Simulation summary

Compound & Symmetry & Method & Result \\
\hline
Eu1 In1 La1 Zn3 & P3m1, no. 156 & r²SCAN & single-crystal elastic constant C13 31.20 GPa; single-crystal elastic constant C33 48.74 GPa; single-crystal elastic constant C44 22.85 GPa; maximum atom-resolved spin moment 6.927 Bohr magnetons; ν$_{VRH}$ 0.262; longitudinal wave velocity of the polycrystalline aggregate 3.409 km/s \\
Al1 Au2 Mg1 & P4/mmm, no. 123 & HSE & single-crystal elastic constant C13 101.6 GPa; single-crystal elastic constant C33 129.1 GPa; single-crystal elastic constant C44 53.67 GPa; ν$_{VRH}$ 0.368; longitudinal wave velocity of the polycrystalline aggregate 3.738 km/s; polycrystalline transverse sound velocity 1.706 km/s \\
In1 Se3 Y1 & P3m1, no. 156 & rev-vdW-DF2 & single-crystal elastic constant C13 18.81 GPa; single-crystal elastic constant C33 40.49 GPa; single-crystal elastic constant C44 12.05 GPa; ν$_{VRH}$ 0.294 \\
Ca1 O8 Ti1 V2 & I-4m2, no. 119 & GGA-PBEsol & single-crystal elastic constant C13 94.37 GPa; single-crystal elastic constant C33 338.9 GPa; single-crystal elastic constant C44 20.07 GPa; ν$_{VRH}$ 0.372; longitudinal wave velocity of the polycrystalline aggregate 7.316 km/s; polycrystalline transverse sound velocity 3.303 km/s \\
Cd1 S1 Te3 Zn3 & R3m, no. 160 & DFT-LDA & single-crystal elastic constant C13 38.23 GPa; single-crystal elastic constant C33 99.63 GPa; single-crystal elastic constant C44 21.13 GPa; ν$_{VRH}$ 0.318; longitudinal wave velocity of the polycrystalline aggregate 3.961 km/s; polycrystalline transverse sound velocity 2.045 km/s \\
B2 Ga2 P3 Sb1 & R3m, no. 160 & GGA-PBEsol & single-crystal elastic constant C13 43.65 GPa; single-crystal elastic constant C33 239.7 GPa; single-crystal elastic constant C44 58.95 GPa; ν$_{VRH}$ 0.222; Vickers hardness (empirical model) 10.34 GPa; longitudinal wave velocity of the polycrystalline aggregate 6.525 km/s \\
Co5 Cr1 & P4/mmm, no. 123 & GGA-PBEsol & single-crystal elastic constant C13 174.5 GPa; single-crystal elastic constant C33 335.7 GPa; single-crystal elastic constant C44 174.3 GPa; maximum atom-resolved spin moment 1.645 Bohr magnetons; ν$_{VRH}$ 0.271; longitudinal wave velocity of the polycrystalline aggregate 6.502 km/s \\
K2LiIrCl6 & I4/m & HSE & single-crystal elastic constant C13 19.97 GPa; single-crystal elastic constant C33 30.06 GPa; single-crystal elastic constant C44 9.02 GPa; ν$_{VRH}$ 0.336; longitudinal wave velocity of the polycrystalline aggregate 3.313 km/s; polycrystalline transverse sound velocity 1.647 km/s \\